| Formula | Space group | Theory | Result |
|---|---|---|---|
| AuPt₂Mo | P4/mmm, #123 | OFR2 | cell volume (4 atoms) 62.32 Å³ |
| ordered Sn₀.₇Si₀.₃ | R3m, #160 | BEEF-vdW | unit cell volume (hexagonal axes, 30 atoms) 956.8 Å³ |
| NbTaSc₂O₈ | P1, #1 | GGA-PBEsol | unit cell volume 128.5 Å³; number of formula units Z 1 |
| α-Ca₃N₂ | - | r²SCAN | conventional cell volume (80 atoms) 1482 Å³ |
| CsCl-type SrO | - | GGA-PBEsol | unit cell volume 29.21 Å³; number of atoms in the cell 2 |
| CuZrGe₂ | P4/nmm, #129 | r²SCAN | conventional cell volume 132.0 Å³; number of atoms in the cell 8 |
| Cu₃Ba₂NaS₅ | C2/m, #12 | revPBE+D3 | unit cell volume 892.3 Å³; number of formula units Z 4 |
| SrCdHf2O6 | Fm-3m | SevenNet-l3i5 (machine-learned potential) | unit-cell volume (40 atoms) 560.2 Å³ |
| MgCo6GaC2 | Fm-3m | PET-OMat-S (machine-learned potential) | conventional cell volume (40 atoms) 421.0 Å³ |
| Ta2W | I4/mmm | EAM (force field) | cell volume V 103.0 Å³; number of atoms in the cell 6 |
| SrRu2Ga5 | C2/m | PET-MAD-S 1.6 (machine-learned potential) | unit cell volume (Z = 2) 305.0 Å³; volume per atom 19.06 Å³ |
| CuCsTe | P6₃/mmc, #194 | r2SCAN+rVV10 | unit-cell volume (Z = 2) 196.9 Å³; volume per atom 32.81 Å³ |
| alpha-CsHF₂ | I4/mcm, #140 | PET-OMAD-S (machine-learned potential) | volume of the conventional unit cell (Z = 4) 286.8 Å³ |
| AlYbSrLiSbSe₂ | R3̄m, #166 | r²SCAN | cell volume (hexagonal axes, 42 atoms) 1100 Å³ |
| InZnSiAs₃ | Cm, #8 | r2SCAN+rVV10 | unit cell volume (12 atoms) 280.7 Å³; volume per atom 23.39 Å³ |
| InCsBr₃ | P1̄, #2 | r2SCAN+rVV10 | unit cell volume (Z = 2) 410.5 Å³ |
| Pt₇Cu | Fm3̄m, #225 | GGA-PBEsol | unit-cell volume 468.6 Å³; number of formula units Z 4; volume per atom 14.65 Å³ |
| Tb16WP15 | Im-3m | r²SCAN | unit cell volume (Z = 2) 1491 Å³ |
| AgAuCuNbTe4 | P222 | r²SCAN | unit cell volume 240.0 Å³; number of atoms in the cell 8 |
| ZnBaBr₄ | Pbcn, #60 | r2SCAN+rVV10 | unit cell volume 781.4 Å³; number of atoms in the cell 24 |
| RuNaO₄ | I4₁/a, #88 | r²SCAN | unit cell volume 322.3 Å³; number of formula units Z 4 |
| Mg₇H₁₂F₂ | Cm, #8 | HSE06 | unit cell volume 645.5 Å³; number of atoms in the cell 42 |
| ω-Zr | - | GGA-PBE | unit cell volume (3 atoms) 69.38 Å³ |
| Co₃Sc₃Ge₂As | P6̄2m, #189 | r²SCAN | cell volume (Z = 1) 139.8 Å³; volume per atom 15.53 Å³ |
| EuBaSi₄As₄ | P4₂mc, #105 | PBE+U | volume of the conventional unit cell 500.0 Å³; number of formula units Z 2 |
| Mo₄Nb₂Hf₂₆C₁₉N₁₃ | P4/mmm, #123 | r²SCAN | cell volume 757.8 Å³; number of formula units Z 1 |
| Tc₇MoZr₃Sc | Pmm2, #25 | r²SCAN | conventional cell volume (Z = 1) 197.3 Å³ |
| ZnNiCaP₂ | I4̄m2, #119 | PET-OMat-S (machine-learned potential) | volume of the unit cell (Z = 2) 159.1 Å³ |
| Ag₃Ti | P4/mmm, #123 | MACE-MPA-0 (machine-learned potential) | unit cell volume (4 atoms) 70.96 Å³; volume per atom 17.74 Å³ |
| Ag₅Mn | Cmmm, #65 | MACE-MPA-0 (machine-learned potential) | cell volume (Z = 2) 211.4 Å³; volume per atom 17.62 Å³ |
| IrCu2Te6 | P-31m | r²SCAN | unit cell volume 217.4 Å³; number of formula units Z 1 |
| Re2Al | I4/mmm | PET-MAD (a learned potential that was trained on r2SCAN), at its own relaxed structure and not DFT's | volume of the conventional unit cell (6 atoms) 85.14 Å³ |